{"formula": "HgZn3Se4", "sg": "Pmn21", "xc": "r2SCAN+SOC", "σ/τ at zero doping and T = 600 K [×10¹⁸ per Ω m s]": 0.00010, "σ/τ at zero doping and T = 900 K [×10¹⁸ per Ω m s]": 0.0063}
{"formula": "lead diselenide (PbSe2)", "sg": "No. 140", "xc": "r2SCAN+SOC", "remark": "The undoped crystal's own electrons and holes change the coefficient by 10 μV/K or more up to 10²⁰ per cm³ at 300 K, up to 10²⁰ at 600 K and up to 10²⁰ at 900 K, and the second set's often at heavier doping and lower temperature too. Those values, of which some even have their sign reversed, hang on the overlap, and on giving electrons and holes the same relaxation time. r2SCAN can close a real gap. HSE06 gives these bands no gap", "σ/τ at zero doping and T = 300 K [×10¹⁸ per Ω m s]": 7.9, "σ/τ at zero doping and T = 600 K [×10¹⁸ per Ω m s]": 11, "σ/τ at zero doping and T = 900 K [×10¹⁸ per Ω m s]": 16}
{"formula": "α-AgSbS2", "sg": "C2/c", "xc": "r2SCAN+SOC", "σ/τ at zero doping and T = 900 K [×10¹⁸ per Ω m s]": 0.00075}
{"formula": "β-MoSi2", "sg": "P6222", "xc": "HSE06+SOC", "σ/τ at zero doping and T = 300 K [×10¹⁸ per Ω m s]": 8.4e-05, "σ/τ at zero doping and T = 600 K [×10¹⁸ per Ω m s]": 0.043, "σ/τ at zero doping and T = 900 K [×10¹⁸ per Ω m s]": 0.44}